Calculated properties

Crystal  Space group  Method  Result  experiment
SnBa₄SbO  #63  r²SCAN+rVV10  shear modulus 16.4 GPa; Young's modulus 42.3 GPa; Poisson ratio 0.29; density 5.26 g/cm³; hydrostatic bulk modulus 33.1 GPa; universal anisotropy index 0.46  -
NiLaAs  #187  DFT-r2SCAN  shear modulus 44.3 GPa; Young's modulus 116 GPa; Poisson ratio 0.31; density 7.34 g/cm³; hydrostatic bulk modulus 101 GPa; universal anisotropy index 0.07  -
RhTe₂  #205  r²SCAN+rVV10  shear modulus 58 GPa; Young's modulus 147 GPa  -
Fe₉Nb₂Hf  #166  DFT-r2SCAN  shear modulus 94.7 GPa; Young's modulus 239 GPa; Poisson ratio 0.26; density 8.87 g/cm³; hydrostatic bulk modulus 169 GPa; universal anisotropy index 0.10  -
Au₂Ti₃C₂Sb  #160  DFT-r2SCAN  shear modulus 61 GPa; Young's modulus 159 GPa  -
Cu₂ZrSc₃  #123  DFT-r2SCAN  shear modulus 42.2 GPa; Young's modulus 108 GPa; Poisson ratio 0.28; density 5.08 g/cm³; hydrostatic bulk modulus 83.1 GPa; universal anisotropy index 0.12  -
HfTi4Te10  P-3m1  r²SCAN+rVV10  shear modulus 20.7 GPa; Young's modulus 50.6 GPa; Poisson ratio 0.22; density 6.52 g/cm³; hydrostatic bulk modulus 27.9 GPa; universal anisotropy index 1.2  -
GaPdNiMg  #216  DFT-r2SCAN  shear modulus 32.2 GPa; Young's modulus 89.4 GPa; Poisson ratio 0.39; density 7.80 g/cm³; hydrostatic bulk modulus 135 GPa; universal anisotropy index 8.4  -
In₂Y₆ON  #225  DFT-r2SCAN  shear modulus 62.7 GPa; Young's modulus 152 GPa; Poisson ratio 0.22; density 5.99 g/cm³; hydrostatic bulk modulus 89.2 GPa; universal anisotropy index 0.00  -
CaFeTiP₃O₁₂  #161  r²SCAN+U  shear modulus 60.1 GPa; Young's modulus 157 GPa; Poisson ratio 0.31; density 3.08 g/cm³; hydrostatic bulk modulus 135 GPa; universal anisotropy index 0.03  -
Ag₃LaO₆  #12  DFT-r2SCAN  shear modulus 32 GPa; Young's modulus 86 GPa  -
orthoenstatite-type MgGeO₃  -  DFT-r2SCAN  shear modulus 65.7 GPa; Young's modulus 166 GPa; Poisson ratio 0.27; density 4.27 g/cm³; hydrostatic bulk modulus 117 GPa; universal anisotropy index 0.07  MgGeO3 (ilmenite, R-3): density = 4.97 g/cm³, bulk modulus = 195 GPa (powder, isothermal, diamond anvil cell XRD)